Calculated properties

| Compound | Space group | Method | Remark | Result |
|---|---|---|---|---|
| intermetallic FeRh$_4$CuGa$_2$ | P4/mmm | DFT (LDA) | - | density of states within about 0.2 eV of the Fermi level 0.533 states/eV per atom; spin polarisation near the Fermi level -5.19 %; largest spin moment on one atom 3.115 μB |
| intermetallic IrRu$_8$ | I4/mmm | DFT-PBEsol | - | density of states within about 0.2 eV of the Fermi level 1.008 states/eV per atom; shear modulus (Hill average) 220.4 GPa; Young's modulus (Hill average) 546.1 GPa; elastic constant C11 682.5 GPa; elastic constant C12 117.1 GPa; elastic constant C13 246.3 GPa |
| intermetallic Pt$_3$Ag$_5$ | R$\bar{3}$m | optB88-vdW | doubtful | density of states within about 0.2 eV of the Fermi level 0.377 states/eV per atom |
| ZrSnSe$_3$Te | P3m1 | r2SCAN+rVV10 | - | density of states within about 0.2 eV of the Fermi level 0.173 states/eV per atom |
| cadmium gallium bismuth selenide CdGaBiSe | R3m | vdW-DF2 | - | density of states within about 0.2 eV of the Fermi level 0.074 states/eV per atom; shear modulus (Hill average) 13.99 GPa; Young's modulus (Hill average) 36.48 GPa; elastic constant C11 52.08 GPa; elastic constant C12 21.34 GPa; elastic constant C13 17.77 GPa |
| intermetallic MnCo$_5$Ga$_4$ | P4/mmm | DFT-PBEsol | - | density of states within about 0.2 eV of the Fermi level 0.592 states/eV per atom; spin polarisation near the Fermi level 43.31 %; shear modulus (Hill average) 85.62 GPa; Young's modulus (Hill average) 224.9 GPa; elastic constant C11 263.0 GPa; elastic constant C12 162.0 GPa |
| gold aluminum oxide AuAlO$_2$ | R3m | DFT-PBEsol | - | density of states within about 0.2 eV of the Fermi level 0.746 states/eV per atom; mean Fermi velocity 1.002 10⁵ m/s |
| CSi$_2$Ge$_3$ | Imm2 | DFT-PBEsol | - | density of states within about 0.2 eV of the Fermi level 0.051 states/eV per atom; shear modulus (Hill average) 69.24 GPa; Young's modulus (Hill average) 168.7 GPa; Poisson's ratio (Hill average) 0.218; Vickers hardness (empirical estimate) 10.46 GPa; longitudinal speed of sound in a polycrystal 6.565 km/s |